Calculated properties

Crystal  Space group  System  Functional  Remark  Result
VNi5Ir6  Immm  -  DFT (r2SCAN)  -  electrons per atom (filled shells, V 3d) 3.9; band centre from the Fermi level (filled shells, V 3d) -2.71 eV; electrons per atom (filled shells, Ni 3d) 8.7; band centre from the Fermi level (filled shells, Ni 3d) -2.19 eV; electrons per atom (filled shells, Ir 5d) 8.0; band centre from the Fermi level (filled shells, Ir 5d) -3.59 eV
IGZO  P2/m  Al–N complex (AlZn–NO), alloy in an ordered configuration  hybrid DFT (HSE06)  shallow levels aren't counted  lowest stable charge 0 e
K3VSe4  I-42m  -  r2SCAN+rVV10  -  density 2.59 g/cm³; energy above competing phases 171 meV/atom; cohesive energy 3.40 eV/atom
RhAsP  P21  -  DFT (r2SCAN)  -  elastic constant (C11) 305 GPa; elastic constant (C12) 75.8 GPa; elastic constant (C13) 88.2 GPa; elastic constant (C22) 383 GPa; elastic constant (C23) 72.3 GPa; elastic constant (C33) 316 GPa
Zn5Te4S  Imm2  S on Zn's site, site 2a at 0 0 0  DD-RSH-CAM  further charges may be stable  transition level above valence band (0/-1) 1.37 eV; transition level below conduction band (0/-1) 0.99 eV; transition level above valence band (-1/-2) 1.42 eV; transition level below conduction band (-1/-2) 0.94 eV
Ca4Sn3O10  I4/mmm  -  mBEEF  -  volume 13.4 Å³/atom
polar orthorhombic hafnium oxide  Pca21  Ta dopant on a Hf site (TaHf)  PBE0  -  transition level above valence band (+1/0) 5.06 eV; transition level above valence band (0/-1) 5.56 eV
Nb3Mo5  P4/mmm  -  LDA+SOC  -  formation energy -0.12 eV/atom
cubic NaBr(110) grown on tetragonal AlInAs2(112) [zincblende (110)], lattice match 3  -  -  r2SCAN+rVV10 with HSE06 band edges  -  valence offset (film less substrate) -2.95 eV; conduction offset (film less substrate) 0.985 eV
titanium(III) oxide  Cc  -  hybrid DFT (HSE06)  -  computed least direct gap 2.04 eV
Hf4BC2  Cmcm  -  DFT (r2SCAN)  -  resistivity times mean free path along worst axis 30.2 ×10⁻¹⁶ Ω m²
CaAgAu4  F-43m  -  DFT (r2SCAN)  -  reflectance (450 nm) 61 %; reflectance (550 nm) 54 %; reflectance (633 nm) 62 %; reflectance (650 nm) 65 %